First-principles data

Zr6CoSb2 (P-62m) by r²SCAN (remark: metallic, and in good metals electrons carry most of the heat) -> bulk over shear modulus 1.73, longitudinal sound speed 5.41 km/s, transverse sound speed 3.09 km/s, mean sound speed 3.44 km/s, Debye temperature 369 K, minimum lattice thermal conductivity 0.84 W/(m K)